* CaCuSeF (space group No. 129): r²SCAN square root of the per-axis mean-square displacement (MSD) of Ca at 298 K 0.094 Å, square root of the per-axis mean-square displacement (MSD) of Cu at 298 K 0.139 Å, square root of the per-axis mean-square displacement (MSD) of Se at 298 K 0.094 Å, square root of the per-axis mean-square displacement (MSD) of F at 298 K 0.096 Å
* AuP (space group No. 74): r²SCAN square root of the per-axis mean-square displacement (MSD) of Au at 298 K 0.125 Å, square root of the per-axis mean-square displacement (MSD) of P at 298 K 0.101 Å
* Li₂TaNbO₆ (space group No. 146): r²SCAN square root of the per-axis mean-square displacement (MSD) of Li at 298 K 0.120 Å, square root of the per-axis mean-square displacement (MSD) of Ta at 298 K 0.059 Å, square root of the per-axis mean-square displacement (MSD) of Nb at 298 K 0.060 Å, square root of the per-axis mean-square displacement (MSD) of O at 298 K 0.078 Å
* SmCrTeO6 (space group P-31c): r2SCAN+U square root of the per-axis mean-square displacement (MSD) of Sm at 298 K 0.071 Å, square root of the per-axis mean-square displacement (MSD) of Cr at 298 K 0.061 Å, square root of the per-axis mean-square displacement (MSD) of Te at 298 K 0.056 Å, square root of the per-axis mean-square displacement (MSD) of O at 298 K 0.079 Å
* spinel tricobalt tetraselenide (space group No. 227): r²SCAN square root of the per-axis mean-square displacement (MSD) of Co at 298 K 0.073 Å, square root of the per-axis mean-square displacement (MSD) of Se at 298 K 0.073 Å
* β-manganese dioxide (space group No. 136): r2SCAN+U square root of the per-axis mean-square displacement (MSD) of Mn at 298 K 0.048 Å, square root of the per-axis mean-square displacement (MSD) of O at 298 K 0.065 Å
* MgZnMn₂O₆ (space group No. 146): r2SCAN+U square root of the per-axis mean-square displacement (MSD) of Mg at 298 K 0.070 Å, square root of the per-axis mean-square displacement (MSD) of Zn at 298 K 0.075 Å, square root of the per-axis mean-square displacement (MSD) of Mn at 298 K 0.054 Å, square root of the per-axis mean-square displacement (MSD) of O at 298 K 0.069 Å
* Rb₂P₂S₆ (space group No. 71): r2SCAN+rVV10 square root of the per-axis mean-square displacement (MSD) of Rb at 298 K 0.169 Å, square root of the per-axis mean-square displacement (MSD) of P at 298 K 0.139 Å, square root of the per-axis mean-square displacement (MSD) of S at 298 K 0.161 Å